SrGeO3 (space group Pm-3m)
functional: r2SCAN
static dielectric constant: 20.4
measured: static permittivity = 100 (perovskite, approximate, powder compact, capacitance at 100 kHz, decompressed high-pressure phase, far-IR reflectivity and capacitance)

ZrTiGa (space group P63/mmc)
functional: r2SCAN
zirconium electric field gradient (V_zz): 2.72 ×10²¹ V/m²
EFG asymmetry parameter η at the Zr site: 0.00
magnitude of e²qQ/h at the Zr site: 11.6 MHz
maximum zirconium nuclear quadrupole resonance (NQR) frequency: 3.47 MHz
titanium electric field gradient (V_zz): 4.78 ×10²¹ V/m²
EFG asymmetry parameter η at the Ti site: 0.00

Cs2I4O11 (space group P21/c)
functional: r2SCAN
energy above the hull (EAH): 0.0 meV/atom
cohesive energy per atom: 2.93 eV/atom
ρ: 4.77 g cm⁻³
E_form (SOC): -0.699 eV/atom

RbEuBeF6 (space group P21/m)
functional: r2SCAN
4p orbital population per Rb atom (occupied states): 5.9
occupied Rb 4p band centre relative to the VBM: -7.59 eV
5d orbital population per Eu atom (occupied states): 1.0
occupied Eu 5d band centre relative to the VBM: -3.24 eV
4f orbital population per Eu atom (occupied states): 6.1
occupied Eu 4f band centre relative to the VBM: -0.48 eV

Sn6P3Se4S2 (space group C2/m)
functional: rev-vdW-DF2
density of states within about 0.4 eV of the Fermi energy: 0.252 states/eV per atom

LiSrGaN2 (space group C2/m)
functional: r2SCAN
1D u_rms(Li) at 0 K: 0.079 Å
1D u_rms(Sr) at 0 K: 0.042 Å
1D u_rms(Ga) at 0 K: 0.037 Å
1D u_rms(N) at 0 K: 0.057 Å

Sc4MgAg (space group P4/mmm)
functional: MACE-MPA-0 (machine-learned potential)
average volume per atom: 23.1 Å³ per atom

La4AsSe3 (space group I4/mmm), (100) surface, terminated by La4AsSe3 over La4AsSe3
functional: r2SCAN+rVV10
direction-averaged surface stress (tensile positive): 1.0 N/m